When Ru2Ni3Al3Si2 (Amm2) (+2% biaxial strain in the (001) plane) is calculated with PBEsol+DMFT, the linear specific heat coefficient γ is 7.29 mJ/(mol K²).
We ran PBEsol+DMFT on C16 Zr$_2$Ni (#140) and found that its linear specific heat coefficient γ is 7.812 mJ/(mol K²). Experimentally, it has a Sommerfeld coefficient of 14.55 mJ/(mol K²) (CuAl2 type).
We ran PBEsol+DMFT on CoNi$_7$ (#225) and found that its linear specific heat coefficient γ is 175.04 mJ/(mol K²).
When Gd$_2$CoAl$_4$Ge$_2$ (#139) is calculated with PBEsol+DMFT, the linear specific heat coefficient γ is 5.130 mJ/(mol K²).
When Y$_2$Ir$_3$Rh (#166) is calculated with PBEsol+DMFT, the linear specific heat coefficient γ is 6.930 mJ/(mol K²).
We ran PBEsol+DMFT on ZrNi2Si2 (I4/mmm) and found that its linear specific heat coefficient γ is 6.360 mJ/(mol K²).
We ran PBEsol+DMFT on an ultrathin sheet of WMo$_2$O$_8$ (#164) (1 ML) and found that its linear specific heat coefficient γ is 7.34 mJ/(mol K²).
When CoNi$_2$Cu (#166) is calculated with PBEsol+DMFT, the linear specific heat coefficient γ is 49.52 mJ/(mol K²).
When CrVCoSi (F-43m) is calculated with PBEsol+DMFT, the linear specific heat coefficient γ is 1.092 mJ/(mol K²).
We ran PBEsol+DMFT on Ag2CoAl3 (P3m1) and found that its linear specific heat coefficient γ is 14.412 mJ/(mol K²).
When RhPt$_5$ (#65) (+1.5% isotropic strain within the (010) plane) is calculated with PBEsol+DMFT, the linear specific heat coefficient γ is 32.118 mJ/(mol K²).
When Sc$_5$Co$_4$Ga (#123) (+0.8% strain applied along the [100] axis) is calculated with PBEsol+DMFT, the linear specific heat coefficient γ is 20.75 mJ/(mol K²).